Computed values

- C32H30Si2 (P-1): r2SCAN with spin–orbit coupling valence spin splitting 0.00 meV, valence spin splitting coefficient α 0.00 eV Å, conduction spin splitting 0.00 meV, conduction spin splitting coefficient α 0.00 eV Å
- Lu2Ru3Si5 (P4/mnc), 99Ru Mössbauer spectrum: r²SCAN mean isomer shift against Ru metal -0.30 mm/s
- a-SiO2/largely crystalline HfO2 stack with a dipole layer of 75% Y/25% W oxide: r²SCAN (remark: a learned potential made the glass) threshold shift -0.401 V, added thickness 3.010 Å, energy per cation from its crystalline oxide -0.084 eV
- GeSe(001) on top of Sb2Te2Se(0001): r2SCAN+rVV10 work of separation 0.25 J/m², shortest distance across 3.27 Å, interface dipole 0.13 eV
- NaYRuH6 (F-43m), Ru(Y) defect: r2SCAN with HSE06 band edges (remark: further charges may be stable) zero phonon line (electron capture at charge +1) 2.15 eV, relaxation energy (electron capture at charge +1) 0.68 eV, mean phonon energy (electron capture at charge +1) 60 meV, lower bound on the Huang Rhys factor (electron capture at charge +1) 11.5, classical barrier to nonradiative capture (electron capture at charge +1) 0.78 eV, emission peak if radiative (electron capture at charge +1) 1.46 eV
- BaAl4O7 (Pnma), at 600 K: r²SCAN lattice thermal conductivity (a) 1.7 W/(m K), lattice thermal conductivity (b) 1.4 W/(m K), lattice thermal conductivity (c) 2.0 W/(m K)
- amorphous Ga0.46Zn0.37W0.17O1.57: r2SCAN+rVV10 (remark: a learned potential made the glass; this method failed its lab check; its conductivities tend to be low) Allen-Feldman thermal conductivity (100 K) 0.399 W/(m K), Allen-Feldman thermal conductivity (150 K) 0.513 W/(m K), Allen-Feldman thermal conductivity (200 K) 0.587 W/(m K), Allen-Feldman thermal conductivity (250 K) 0.639 W/(m K), Allen-Feldman thermal conductivity (400 K) 0.721 W/(m K), Allen-Feldman thermal conductivity (500 K) 0.747 W/(m K)
- PdRh2Pt (I-4m2): SevenNet-l3i5 (machine-learned potential) (remark: without LO-TO splitting) highest zone-center phonon frequency 184 cm-1
- Co2ZrSi2 (I4/mmm), (100) in-plane biaxial strain of -1.5%: MACE-MPA-0 (machine-learned potential) volume 13.3 Å³/atom
- La3TaO7(001) on top of YAlO3(001): r2SCAN+rVV10 with HSE06 band edges valence offset (film less substrate) 0.77 eV, conduction offset (film less substrate) -1.65 eV
- Mg2ZnSe2S (Cmc21), N(Se) defect, at the chemical potential limit most favorable to the defect: r2SCAN with HSE06 band edges (remark: further charges may be stable) formation energy with Fermi level in mid gap 1.81 eV
- Ti7SiN8 (Fm-3m): r²SCAN formation energy -1.67 eV/atom
- Sr2HfO4 (P42/ncm), temperature: 300: HSE06 lattice thermal conductivity in its best direction at 300 K by the Boltzmann equation in HSE06 2.67 W/(m K), mean lattice thermal conductivity with one isotope of each element at 300 K by the Boltzmann equation in HSE06 2.25 W/(m K), share of the heat-carrying phonons' scattering that is by four-phonon collisions at 300 K by the Boltzmann equation in HSE06 12.1 %, free path beyond which half of the heat is carried at 300 K by the Boltzmann equation in HSE06 6.0 nm, lattice thermal conductivity along a at 300 K by the Boltzmann equation in HSE06 2.67 W/(m K), lattice thermal conductivity along b at 300 K by the Boltzmann equation in HSE06 2.67 W/(m K)
- Rb3V2Br9 (P63/mmc): r2SCAN+U+rVV10 mean phonon frequency (Rb) 55 cm-1, mean phonon frequency (V) 220 cm-1, mean phonon frequency (Br) 101 cm-1
- K3Ta2AsS11 (Cc): BLYP (remark: it relaxed far from the starting structure) lattice constant a 15.066 Å, lattice constant b 13.433 Å, lattice constant c 10.017 Å, cell angle β 98.58 degrees
- MgAl2Se4 (R-3m), at 300 K: r2SCAN+rVV10 frequency below which heat is carried (50%) 65 cm-1, frequency below which heat is carried (90%) 118 cm-1